Simulation summary

Pt(100) [Fm-3m] deposited on PtGe<sub>2</sub>(101) [Pnnm] by r2SCAN+rVV10 => work of separation per unit area 3.68 J m-2, shortest distance across the interface 2.37 Å
CeCr2Al20 (space group Fd-3m) by DFT-r2SCAN => shear modulus of elasticity 66.6 GPa, Young's modulus E 161 GPa, Poisson's ratio σ 0.21, density 3.50 g cm⁻³, bulk modulus B 93.3 GPa, A^U 0.01
InSe/ZrNCl vdW heterojunction by r2SCAN+rVV10 => interlayer adhesion energy 11.45 meV Å⁻², interlayer spacing 3.461 Å, interface dipole potential step 0.066 eV
AuRhF<sub>6</sub> (space group R-3, no. 148) by DFT-r2SCAN => shear modulus of elasticity 20.6 GPa, Young's modulus E 53.7 GPa, Poisson's ratio σ 0.30, density 6.61 g cm⁻³, bulk modulus B 44.5 GPa, A^U 3.2
BiSb<sub>3</sub>Se<sub>6</sub> (space group P2<sub>1</sub>/m, no. 11), Vac<sub>Bi</sub>, in the growth limit that most favours this defect by r2SCAN+rVV10 with HSE06 band edges (remark: further charges may be stable) => defect formation energy ΔH<sub>D</sub>,q (q = +1, E<sub>F</sub> = E<sub>V</sub>) 0.91 eV, defect formation energy ΔH<sub>D</sub>,q (q = -3, E<sub>F</sub> = E<sub>V</sub>) 1.17 eV
Ba2CeCu2S5 (space group C2/m) by DFT-r2SCAN => r2SCAN gap without SOC 0.38 eV
KCuCoSe<sub>3</sub> (space group P2<sub>1</sub>/m, no. 11) by DFT-r2SCAN => mean atomic volume 21.6 Å³ per atom
Sr<sub>2</sub>Rh<sub>4</sub>IrSn<sub>3</sub> (space group P-4m2, no. 115) by DFT-r2SCAN => ħω_p (intraband, unscreened) 2.99 eV, smallest principal Drude plasma energy ħω_p 2.81 eV, ħω of the lowest plasmon 13.60 eV, negative of the ratio of the real to the imaginary part of the permittivity at 633 nm 0.25, solar absorptance of an opaque sample 43 %, visible light transmittance of a 10 nm film 31 %
Ca<sub>12</sub>PdZn<sub>6</sub> (space group Im-3, no. 204) by DFT-r2SCAN => EFG asymmetry (Zn) 0.79, size of the Zn NMR quadrupolar coupling C<sub>Q</sub> 9.23 MHz, highest nuclear quadrupole resonance frequency of zinc 2.53 MHz
NaYSSe (space group R3m), +4.5% shear strain between [0001] and [1-100] by DFT-PBEsol => computed minimum direct band gap 2.684 eV
Ba<sub>3</sub>NpZr<sub>2</sub>O<sub>9</sub> (space group P-3m1, no. 164) by r2SCAN+U => energy above the hull (EAH) 19 meV per atom, density 6.87 g cm⁻³
NaCeSn<sub>2</sub>Br<sub>8</sub> (space group P2/m, no. 10) by r2SCAN+U => mean atomic volume 35.4 Å³ per atom
Mo<sub>5</sub>Si<sub>3</sub>–Si(111) interface, with Ca segregated at the interface by r2SCAN with HSE06 band edges (remark: this method failed its lab check) => electron barrier height 0.27 eV, hole barrier height 0.85 eV
weberite-type Na<sub>2</sub>Te<sub>2</sub>O<sub>7</sub> by DFT-r2SCAN => lattice vibrational free energy at 50 K 67 meV per atom, lattice vibrational free energy at 100 K 66 meV per atom, lattice vibrational free energy at 200 K 56 meV per atom, lattice vibrational free energy at 298 K 39 meV per atom, lattice vibrational free energy at 600 K -49 meV per atom, lattice vibrational free energy at 1000 K -220 meV per atom
Gd2Cl3 (space group C2/m), at 600 K by r2SCAN+rVV10 => κ<sub>L</sub>,a 1.1 W/(m·K), lattice contribution to the b-axis thermal conductivity 2.6 W/(m·K), lattice thermal conductivity along the c axis 0.99 W/(m·K)
RbIn<sub>2</sub>TlSe<sub>4</sub> (space group P-6m2, no. 187) by DFT-PBEsol => electron band mass 0.28 m₀
Y3Pd5Cu2 (space group P4/mbm) by DFT-r2SCAN => plasma energy ħω_p 3.43 eV, rms electron group velocity at E<sub>F</sub> 4.47 ×10⁵ m/s, resistivity–mean free path product (ρλ) 19.7 ×10⁻¹⁶ Ω m², smallest principal plasma frequency 2.73 eV, maximum plasma energy ħω_p 4.52 eV, best-axis ρλ 11.8 ×10⁻¹⁶ Ω m²
CoRuAl<sub>2</sub> (space group Fm-3m, no. 225) by DFT-r2SCAN => B<sub>0</sub> 184 GPa
AgZnF<sub>5</sub> (space group P-1, no. 2) by r2SCAN shifted to the HSE06 gap => computed onset–gap separation (E<sub>onset</sub> − E<sub>gap</sub>) 0.13 eV, optical absorption edge at 10 μm⁻¹ (direct transitions only) 2.83 eV, α at 589 nm (direct transitions only) 0.00 per μm, ideal solar cell efficiency for a 0.5 μm thick absorber with direct absorption only 16.4 %
Sc4MgRu (space group P4/mmm) by DFT-r2SCAN => stiffness coefficient c<sub>11</sub> 144 GPa, stiffness coefficient c<sub>12</sub> 34.2 GPa, stiffness coefficient c<sub>13</sub> 47.2 GPa, stiffness coefficient c<sub>33</sub> 79.3 GPa, stiffness coefficient c<sub>44</sub> 49.5 GPa, stiffness coefficient c<sub>66</sub> 28.2 GPa
Fe7C3 (space group Pnma) by DFT-r2SCAN => atomisation energy per atom 5.36 eV/atom
IrP<sub>4</sub> (space group P2<sub>1</sub>/c, no. 14) by DFT-r2SCAN => ħω_p (intraband, unscreened) 3.62 eV, smallest principal Drude plasma energy ħω_p 1.49 eV, solar absorptance of an opaque sample 60 %, visible light transmittance of a 10 nm film 48 %, energy width ΔE of the hyperbolic window 0.10 eV, average interband ε₂ between 800 and 2500 nm 11
MgAc<sub>2</sub>O<sub>4</sub> (space group I4/mmm, no. 139) by sX-LDA => computed minimum direct band gap 3.798 eV
dipotassium peroxide (space group Cmce, no. 64), -1.5% [100] uniaxial strain by HSE06+BSE => binding energy of the lowest Q = 0 exciton 2.598 eV, energy of the first bright exciton 3.190 eV
Y<sub>3</sub>Mg<sub>3</sub>Ir<sub>2</sub>Ga (space group P-62m, no. 189) by DFT-r2SCAN => ρλ along the worst axis 33.1 ×10⁻¹⁶ Ω m²
Ba<sub>3</sub>AlN<sub>3</sub> (space group C2/m, no. 12) by DFT-HSE06 => E<sub>f</sub> -0.68 eV/atom
orthorhombic Ba2SiO4 (space group Pnma), (001) surface, ending in Ba over 2 O by DFT-r2SCAN => filled surface-state position with respect to the VB maximum 0.26 eV, isotropic part of the surface stress tensor (positive for tension) 0.7 N/m
Al<sub>3</sub>P<sub>2</sub>As (space group I-4m2, no. 119), (001) in-plane biaxial strain of +1.5% by DFT-PBEsol => computed energy band gap 1.25 eV
SrIrGa (space group C2/m), 193Ir Mössbauer spectrum by DFT-r2SCAN => Ir isomer shift relative to Ir metal 1.37 mm/s
Ge5Si2C7 (space group R3m) by rev-vdW-DF2 => mean atomic volume 12.1 Å³ per atom
SnSbF<sub>5</sub> (space group Cc, no. 9) by DFT-r2SCAN => isochoric specific heat capacity (298 K) 0.465 J/(g K)
Zr4SnSiC2 (space group P-6m2) by DFT-r2SCAN => interband imaginary permittivity ε″ at 3 eV 14, interband imaginary permittivity ε″ at 5 eV 9.4